C₁₂H₁₄I₂N₂O₈ [P1̄, No. 2] by HSE => computed direct band gap 4.68 eV, computed band gap with SOC 4.63 eV, computed smallest same-k valence-to-conduction gap with SOC 4.68 eV
MgPd4Au4 [I4/mmm] by r²SCAN => elastic constant C11 238 GPa, elastic constant C12 101 GPa, elastic constant C13 134 GPa, elastic constant C33 192 GPa, elastic constant C44 60.3 GPa, elastic constant C66 30.3 GPa
Cl1 F2 Pb1 Rb1 [Cmcm, No. 63] by r²SCAN => Cl 3p electron count per atom (filled states) 5.7, occupied Cl 3p band centre relative to the VBM -0.40 eV, F 2p electron count per atom (filled states) 5.6, occupied F 2p band centre relative to the VBM -2.72 eV
AgInCr4S8 [F-43m], at 300 K by r²SCAN => phononic part of the thermal conductivity 8.8 W/(m·K), lattice thermal conductivity κl in the absence of isotopic disorder 8.8 W/(m·K), κL at 100 nm grain size 3.9 W/(m·K), lattice thermal diffusivity (D_lat) 4.6 mm²/s, CV 1.91 MJ/(m³ K), heat-capacity-weighted mean anharmonic linewidth relative to frequency (%) 0.71